{"compound": "Zr₃Ni₅", "space_group": "#123", "method": "r2SCAN", "volume of the unit cell (8 atoms) [Å³]": 118.2}
{"compound": "Pb₃S₂Se", "space_group": "#139", "method": "PBEsol", "cell volume [Å³]": 319.5, "number of formula units Z": 2, "volume per atom [Å³]": 26.62}
{"compound": "Sb₂O₃", "space_group": "#11", "method": "PET-MAD-S 1.6+D3(BJ) (machine-learned potential)", "volume of the conventional unit cell (Z = 4) [Å³]": 354.4}
{"compound": "Ni₃Sn₂S₂", "space_group": "#166", "method": "RPBE", "cell volume (hexagonal axes) [Å³]": 369.2, "number of formula units Z": 3, "volume per atom [Å³]": 17.58}
{"compound": "Ti₂SbTe₂", "space_group": "#164", "method": "r2SCAN+rVV10", "volume of the conventional unit cell (5 atoms) [Å³]": 128.1, "volume per atom [Å³]": 25.62}
{"compound": "Mg3Al2N4", "space_group": "C2/c", "method": "PBEsol", "conventional cell volume (36 atoms) [Å³]": 388.8}
{"compound": "USi", "space_group": "Pnma", "method": "r2SCAN", "unit cell volume [Å³]": 176.2, "number of formula units Z": 4, "volume per atom [Å³]": 22.03}
{"compound": "spinel Mn₂SnO₄", "method": "r2SCAN+U", "unit cell volume [Å³]": 697.2, "number of formula units Z": 8, "volume per atom [Å³]": 12.45}
{"compound": "AgMn2InTe4", "space_group": "I-42m", "method": "HISS", "cell volume (16 atoms) [Å³]": 530.5}
{"compound": "Cu₂InAlO₄", "space_group": "#10", "method": "SevenNet-0+D3(BJ) (machine-learned potential)", "volume of the unit cell [Å³]": 95.51, "number of atoms in the cell": 8}
{"compound": "Sr₃Pt₂O₇", "space_group": "#12", "method": "PBEsol", "unit cell volume [Å³]": 322.0, "number of formula units Z": 2, "volume per atom [Å³]": 13.42}
{"compound": "WC-type TaAs", "method": "r2SCAN", "conventional cell volume (Z = 1) [Å³]": 34.70}
{"compound": "CrCu₅", "space_group": "#12", "method": "PBEsol", "unit cell volume (Z = 2) [Å³]": 142.5}
{"compound": "NbV₃O₈", "space_group": "#8", "method": "PBE+U", "volume of the unit cell [Å³]": 306.7, "number of formula units Z": 2}
{"compound": "Hg2ZnTe3", "space_group": "Imm2", "method": "PET-OMat-S (machine-learned potential)", "unit cell volume [Å³]": 411.5, "number of atoms in the cell": 12, "volume per atom [Å³]": 34.29}
{"compound": "Mg2FeO4", "space_group": "Cmmm", "method": "r2SCAN+U", "unit cell volume [Å³]": 142.5, "number of formula units Z": 2}